First-principles data

When CsPrCdSe3 in Cmcm is calculated with r2SCAN+rVV10, the bulk over shear modulus is 1.59, the longitudinal sound speed is 2.95 km/s, the transverse sound speed is 1.73 km/s, the mean sound speed is 1.92 km/s, the Debye temperature is 178 K and the minimum lattice thermal conductivity is 0.35 W/(m K). We ran r²SCAN on La<sub>6</sub>Mg<sub>2</sub>CO in Fm-3m (remark: metallic, and in good metals electrons carry most of the heat) and found that its bulk over shear modulus is 1.70, its longitudinal sound speed is 4.26 km/s, its transverse sound speed is 2.44 km/s, its mean sound speed is 2.71 km/s, its Debye temperature is 265 K and its minimum lattice thermal conductivity is 0.55 W/(m K). When V5Si3B in P63/mcm is calculated with r²SCAN (remark: metallic, and in good metals electrons carry most of the heat), the bulk over shear modulus is 1.41, the longitudinal sound speed is 8.85 km/s, the transverse sound speed is 5.35 km/s, the mean sound speed is 5.91 km/s, the Debye temperature is 771 K and the minimum lattice thermal conductivity is 2.1 W/(m K). We ran r²SCAN on LaPdAl<sub>11</sub> in C2/m (remark: metallic, and in good metals electrons carry most of the heat) and found that its bulk over shear modulus is 2.25, its longitudinal sound speed is 5.99 km/s, its transverse sound speed is 3.16 km/s, its mean sound speed is 3.53 km/s, its Debye temperature is 406 K and its minimum lattice thermal conductivity is 1.0 W/(m K). When Sr3OS2 in P-3m1 is calculated with r²SCAN, the bulk over shear modulus is 1.75, the longitudinal sound speed is 5.17 km/s, the transverse sound speed is 2.94 km/s, the mean sound speed is 3.27 km/s, the Debye temperature is 339 K and the minimum lattice thermal conductivity is 0.74 W/(m K). When C<sub>6</sub>H<sub>6</sub>BrCdNO<sub>3</sub> in P-1 is calculated with r2SCAN+rVV10, the bulk over shear modulus is 2.95, the longitudinal sound speed is 3.18 km/s, the transverse sound speed is 1.53 km/s, the mean sound speed is 1.73 km/s, the Debye temperature is 226 K and the minimum lattice thermal conductivity is 0.67 W/(m K). We ran r²SCAN on Pt2Cu3 in R-3m (remark: metallic, and in good metals electrons carry most of the heat) and found that its bulk over shear modulus is 2.63, its longitudinal sound speed is 4.63 km/s, its transverse sound speed is 2.33 km/s, its mean sound speed is 2.61 km/s, its Debye temperature is 328 K and its minimum lattice thermal conductivity is 0.92 W/(m K). When Ba2CaV2Si4O14 in P1 is calculated with r2SCAN+U, the bulk over shear modulus is 1.97, the longitudinal sound speed is 5.71 km/s, the transverse sound speed is 3.14 km/s, the mean sound speed is 3.50 km/s, the Debye temperature is 435 K and the minimum lattice thermal conductivity is 1.2 W/(m K). We ran r²SCAN on CoAsS in P2<sub>1</sub>3 and found that its bulk over shear modulus is 1.18, its longitudinal sound speed is 6.87 km/s, its transverse sound speed is 4.33 km/s, its mean sound speed is 4.77 km/s, its Debye temperature is 584 K and its minimum lattice thermal conductivity is 1.5 W/(m K). We ran r²SCAN on Sc2MnGe2 in P4/mbm (remark: metallic, and in good metals electrons carry most of the heat) and found that its bulk over shear modulus is 1.28, its longitudinal sound speed is 5.86 km/s, its transverse sound speed is 3.63 km/s, its mean sound speed is 4.00 km/s, its Debye temperature is 453 K and its minimum lattice thermal conductivity is 1.1 W/(m K). We ran r2SCAN+rVV10 on TlHoTe<sub>2</sub> in R-3m and found that its bulk over shear modulus is 1.63, its longitudinal sound speed is 2.95 km/s, its transverse sound speed is 1.71 km/s, its mean sound speed is 1.90 km/s, its Debye temperature is 175 K and its minimum lattice thermal conductivity is 0.34 W/(m K). We ran r²SCAN on YAg3 in Pmmn (remark: metallic, and in good metals electrons carry most of the heat) and found that its bulk over shear modulus is 3.34, its longitudinal sound speed is 3.74 km/s, its transverse sound speed is 1.73 km/s, its mean sound speed is 1.95 km/s, its Debye temperature is 213 K and its minimum lattice thermal conductivity is 0.54 W/(m K). We ran r2SCAN+U on SrZnV(PO<sub>4</sub>)<sub>2</sub> in P-1 and found that its bulk over shear modulus is 2.00, its longitudinal sound speed is 5.99 km/s, its transverse sound speed is 3.28 km/s, its mean sound speed is 3.66 km/s, its Debye temperature is 475 K and its minimum lattice thermal conductivity is 1.3 W/(m K). We ran r²SCAN on Y<sub>2</sub>ZrRh<sub>2</sub> in Immm (remark: metallic, and in good metals electrons carry most of the heat) and found that its bulk over shear modulus is 4.72, its longitudinal sound speed is 4.27 km/s, its transverse sound speed is 1.74 km/s, its mean sound speed is 1.97 km/s, its Debye temperature is 208 K and its minimum lattice thermal conductivity is 0.55 W/(m K). When ScAuGa in P-62m is calculated with r²SCAN (remark: metallic, and in good metals electrons carry most of the heat), the bulk over shear modulus is 1.92, the longitudinal sound speed is 4.55 km/s, the transverse sound speed is 2.52 km/s, the mean sound speed is 2.81 km/s, the Debye temperature is 318 K and the minimum lattice thermal conductivity is 0.77 W/(m K). When CaAg2GeSe4 in I222 is calculated with r2SCAN+rVV10, the bulk over shear modulus is 3.75, the longitudinal sound speed is 3.19 km/s, the transverse sound speed is 1.42 km/s, the mean sound speed is 1.60 km/s, the Debye temperature is 164 K and the minimum lattice thermal conductivity is 0.40 W/(m K). We ran r2SCAN+rVV10 on C<sub>19</sub>H<sub>14</sub>N<sub>2</sub> in P-1 and found that its bulk over shear modulus is 3.07, its longitudinal sound speed is 3.64 km/s, its transverse sound speed is 1.74 km/s, its mean sound speed is 1.95 km/s, its Debye temperature is 274 K and its minimum lattice thermal conductivity is 0.88 W/(m K). We ran r2SCAN+U on NiAu2AlO6 in C2/c and found that its bulk over shear modulus is 2.28, its longitudinal sound speed is 5.47 km/s, its transverse sound speed is 2.88 km/s, its mean sound speed is 3.22 km/s, its Debye temperature is 430 K and its minimum lattice thermal conductivity is 1.3 W/(m K). We ran r²SCAN on La2Mg16Ga in R3m (remark: metallic, and in good metals electrons carry most of the heat) and found that its bulk over shear modulus is 1.21, its longitudinal sound speed is 5.68 km/s, its transverse sound speed is 3.56 km/s, its mean sound speed is 3.92 km/s, its Debye temperature is 403 K and its minimum lattice thermal conductivity is 0.85 W/(m K). When LaRuPd2Al4 in R-3m is calculated with r²SCAN (remark: metallic, and in good metals electrons carry most of the heat), the bulk over shear modulus is 1.69, the longitudinal sound speed is 5.35 km/s, the transverse sound speed is 3.08 km/s, the mean sound speed is 3.42 km/s, the Debye temperature is 389 K and the minimum lattice thermal conductivity is 0.94 W/(m K). We ran r²SCAN on Ca2YSbO6 in R-3 and found that its bulk over shear modulus is 1.85, its longitudinal sound speed is 7.14 km/s, its transverse sound speed is 4.01 km/s, its mean sound speed is 4.46 km/s, its Debye temperature is 559 K and its minimum lattice thermal conductivity is 1.5 W/(m K). When Cs2Pd3S6U in Fmmm, no. 69 is calculated with r2SCAN+rVV10, the bulk over shear modulus is 2.20, the longitudinal sound speed is 3.16 km/s, the transverse sound speed is 1.68 km/s, the mean sound speed is 1.87 km/s, the Debye temperature is 188 K and the minimum lattice thermal conductivity is 0.41 W/(m K). We ran r²SCAN on La<sub>2</sub>AgO<sub>2</sub> in I4/mmm (remark: metallic, and in good metals electrons carry most of the heat) and found that its bulk over shear modulus is 2.80, its longitudinal sound speed is 3.78 km/s, its transverse sound speed is 1.86 km/s, its mean sound speed is 2.09 km/s, its Debye temperature is 222 K and its minimum lattice thermal conductivity is 0.53 W/(m K). When Er<sub>3</sub>Os<sub>4</sub>Ge<sub>13</sub> in Pm-3n is calculated with r²SCAN (remark: metallic, and in good metals electrons carry most of the heat), the bulk over shear modulus is 1.80, the longitudinal sound speed is 4.73 km/s, the transverse sound speed is 2.67 km/s, the mean sound speed is 2.97 km/s, the Debye temperature is 337 K and the minimum lattice thermal conductivity is 0.81 W/(m K).